{"compound": "Bi6IrO12", "space_group": "R-3", "method": "r2SCAN shifted to the HSE06 gap", "refractive index extrapolated to infinite wavelength": 2.90, "high-frequency dielectric constant": 8.43, "RI at 589 nm": 2.43, "zero-frequency electronic birefringence Δn(0)": 0.147, "optical anisotropy Δn (589 nm)": 0.769, "direct absorption onset at α = 1 μm⁻¹ [eV]": 1.57}
{"compound": "C2H6PONSCl2", "space_group": "P-1", "method": "r2SCAN+rVV10 shifted to the HSE06 gap", "refractive index extrapolated to infinite wavelength": 1.76, "high-frequency dielectric constant": 3.08, "RI at 589 nm": 1.79, "zero-frequency electronic birefringence Δn(0)": 0.098, "optical anisotropy Δn (589 nm)": 0.110, "Vd": 35}
{"compound": "Pb2Pa2S7", "space_group": "Imm2", "method": "r2SCAN shifted to the HSE06 gap", "refractive index extrapolated to infinite wavelength": 3.31, "high-frequency dielectric constant": 11.0, "RI at 589 nm": 4.16, "zero-frequency electronic birefringence Δn(0)": 0.129, "optical anisotropy Δn (589 nm)": 0.357, "direct absorption onset at α = 1 μm⁻¹ [eV]": 1.57}
{"compound": "NaBaNpCl6", "space_group": "P-31c", "method": "r2SCAN+rVV10 shifted to the HSE06 gap", "refractive index extrapolated to infinite wavelength": 1.65, "high-frequency dielectric constant": 2.71, "RI at 589 nm": 1.67, "zero-frequency electronic birefringence Δn(0)": 0.027, "optical anisotropy Δn (589 nm)": 0.032, "Vd": 44}